Compound & Symmetry & Method & Result \\
\hline
Nb₂CBi₂ & R3̄m & r2SCAN+D4 & conventional cell volume (hexagonal axes, 15 atoms) 315.2 Å³ \\
La₃ScO₆ & P3m1 & SevenNet-0 (machine-learned potential) & conventional cell volume (Z = 1) 153.1 Å³; volume per atom 15.31 Å³ \\
Zn3STe2 & I4/mmm & PBEsol & conventional cell volume (Z = 2) 251.9 Å³ \\
NaLiMo₂O₆ & R32 & PET-MAD-S 1.6 (machine-learned potential) & conventional cell volume (hexagonal axes) 324.0 Å³; number of atoms in the cell 30 \\
TaNbO₅ & P2/m & PET-MAD-S 1.6 (machine-learned potential) & conventional cell volume (Z = 2) 250.5 Å³ \\
Ge₃Te₂S & P3̄m1 & r2SCAN+rVV10 & conventional cell volume (Z = 1) 142.5 Å³ \\
Zr₂Ti₃Al & R3̄m & SevenNet-0 (machine-learned potential) & conventional cell volume (hexagonal axes, Z = 3) 343.7 Å³ \\
C14H8O2 & P21/c & HSE06+D3(BJ) & conventional cell volume (Z = 2) 481.0 Å³; volume per atom 10.02 Å³ \\
Ag₃CoF₆ & P2₁/c & r2SCAN+U & conventional cell volume (20 atoms) 273.4 Å³ \\
rutile VO₂ & - & PBE & conventional cell volume 59.75 Å³; number of atoms in the cell 6; volume per atom 9.959 Å³ \\
C2I4O2Pt2 & C2/c & rev-vdW-DF2 & conventional cell volume 1147 Å³; number of atoms in the cell 40; volume per atom 28.68 Å³ \\
Na2SnSiS4 & Pmn21 & r2SCAN+rVV10 & conventional cell volume 383.5 Å³; number of formula units Z 2; volume per atom 23.97 Å³ \\
IrSn & P21/c & PBEsol & conventional cell volume (8 atoms) 139.0 Å³ \\
Si₅Ge₂Sn₃ & R3m & PBEsol & conventional cell volume (hexagonal axes) 731.4 Å³; number of formula units Z 3; volume per atom 24.38 Å³ \\
TiNbRh₄Al₂ & Pmm2 & PBEsol & conventional cell volume 115.6 Å³; number of formula units Z 1; volume per atom 14.45 Å³ \\
LaNiGa₂ & Cmcm & r2SCAN & conventional cell volume 316.0 Å³; number of atoms in the cell 16 \\
TaSi2C3 & P3m1 & N12 & conventional cell volume 67.32 Å³; number of formula units Z 1; volume per atom 11.22 Å³ \\
Pb2SbI & P3m1 & PET-OMat-S (machine-learned potential) & conventional cell volume (4 atoms) 168.9 Å³; volume per atom 42.23 Å³ \\
Y2InGaN4 & Amm2 & optB88-vdW & conventional cell volume (16 atoms) 259.0 Å³ \\
LiYS₂ & R3̄m & LDA & conventional cell volume (hexagonal axes) 227.9 Å³; number of formula units Z 3 \\
La₂Ir₄Ga₃Al & P4̄m2 & r2SCAN & conventional cell volume (10 atoms) 189.0 Å³ \\
BaSrPtH6 & Aea2 & r2SCAN & conventional cell volume (Z = 4) 476.3 Å³ \\
Ti₄ZnN₂ & Cmcm & r2SCAN & conventional cell volume (Z = 4) 343.3 Å³; volume per atom 12.26 Å³ \\
Na₂CoCl₂F₂ & C2/m & r2SCAN+U & conventional cell volume (14 atoms) 240.4 Å³; volume per atom 17.17 Å³ \\